{"formula": "rhombohedral Pd4Al3Ge", "sg": "#146", "xc": "r2SCAN", "magnetic moment [μB/formula unit]": 0.00}
{"formula": "rhombohedral LiCo3Fe2O8", "sg": "#166", "xc": "r2SCAN+U", "magnetic moment [μB/formula unit]": 0.00}
{"formula": "AgVP2Se6", "sg": "P1", "xc": "r2SCAN+rVV10", "magnetic moment [μB/formula unit]": 2.0}
{"formula": "monoclinic LiAgO2", "sg": "#14", "xc": "r2SCAN", "magnetic moment [μB/formula unit]": 0.00}
{"formula": "NaIn2UI6", "sg": "R3", "xc": "r2SCAN+U", "magnetic moment [μB/formula unit]": 3.0}
{"formula": "tetragonal Ho5Os4Ge10", "sg": "#127", "xc": "r2SCAN", "remark": "4f moments left out", "magnetic moment [μB/formula unit]": 0.00}
{"formula": "rhombohedral CoAl4", "sg": "#166", "xc": "LDA", "magnetic moment [μB/formula unit]": 0.38}
{"formula": "V2Pd5Au", "sg": "I4/mmm", "xc": "PBEsol", "remark": "not the ground state", "magnetic moment [μB/formula unit]": 3.36}
{"formula": "tetragonal Cu4Mg7GaAl4Se16", "sg": "#81", "xc": "r2SCAN", "magnetic moment [μB/formula unit]": 0.00}
{"formula": "monoclinic Zr3MoVRuSi3", "sg": "#6", "xc": "PBEsol", "remark": "another spin order may be lower", "magnetic moment [μB/formula unit]": 1.18}
{"formula": "CaScMg6", "sg": "P4/mmm", "xc": "r2SCAN", "magnetic moment [μB/formula unit]": 0.00}
{"formula": "V3S4", "sg": "C2/m", "xc": "BLYP", "remark": "other calculations of this phase find no net moment", "magnetic moment [μB/formula unit]": 2.04}
{"formula": "Y3MnAl3Si2", "sg": "P-62m", "xc": "optPBE-vdW", "remark": "other calculations of this phase find no net moment", "magnetic moment [μB/formula unit]": 1.81}
{"formula": "monoclinic BaZr4N6", "sg": "#13", "xc": "r2SCAN", "magnetic moment [μB/formula unit]": 0.00}
{"formula": "orthorhombic Pd3Ge2O5", "sg": "#31", "xc": "r2SCAN", "remark": "the magnetic order is undecided", "magnetic moment [μB/formula unit]": 0.00}
{"formula": "rhombohedral K3TiCl6", "sg": "#148", "xc": "r2SCAN+D3(BJ)-ATM", "remark": "another spin order may be lower", "magnetic moment [μB/formula unit]": 1.0}
{"formula": "tetragonal BaFe4B4", "sg": "#86", "xc": "r2SCAN", "magnetic moment [μB/formula unit]": 0.00}
{"formula": "tetragonal CaRe2P2", "sg": "#139", "xc": "r2SCAN", "remark": "the magnetic order is undecided", "magnetic moment [μB/formula unit]": 0.4}
{"formula": "orthorhombic Rh2SbTe6", "sg": "#61", "xc": "r2SCAN+rVV10", "magnetic moment [μB/formula unit]": 0.00}
{"formula": "tetragonal Fe13CoIr2", "sg": "#123", "xc": "PBEsol", "remark": "another spin order may be lower", "magnetic moment [μB/formula unit]": 35.00}
{"formula": "orthorhombic IrF4", "sg": "#43", "xc": "r2SCAN", "magnetic moment [μB/formula unit]": 1.0}
{"formula": "Sc3GaO6", "sg": "R-3", "xc": "r2SCANh", "magnetic moment [μB/formula unit]": 0.00}
{"formula": "triclinic La12PuIr5O36", "sg": "#2", "xc": "r2SCAN", "magnetic moment [μB/formula unit]": 3.00}
{"formula": "tetragonal CdGa2Te4", "sg": "#121", "xc": "r2SCAN+rVV10", "magnetic moment [μB/formula unit]": 0.00}
{"formula": "Mn2SnSi", "sg": "P-6m2", "xc": "PBE", "remark": "another spin order may be lower", "magnetic moment [μB/formula unit]": 3.66}
{"formula": "cubic Ta3Ni2AlC", "sg": "#227", "xc": "r2SCAN", "remark": "the magnetic order is undecided", "magnetic moment [μB/formula unit]": 1.14}
{"formula": "rhombohedral TlBi2InTe4", "sg": "#166", "xc": "r2SCAN+rVV10", "magnetic moment [μB/formula unit]": 0.00}
{"formula": "alpha-Li2IrO3", "xc": "optB86b-vdW", "magnetic moment [μB/formula unit]": 0.98}
{"formula": "cubic Sr6CBi2", "sg": "#225", "xc": "r2SCAN", "magnetic moment [μB/formula unit]": 0.00}
{"formula": "CsCr2NS2", "sg": "Pmm2", "xc": "r2SCAN", "magnetic moment [μB/formula unit]": 0.00}
{"formula": "tetragonal WV2MoO10", "sg": "#81", "xc": "LDA+U", "remark": "another spin order may be lower", "magnetic moment [μB/formula unit]": 2.00}
{"formula": "tetragonal MnCu4Hg5", "sg": "#123", "xc": "MS2", "remark": "another spin order may be lower", "magnetic moment [μB/formula unit]": 4.09}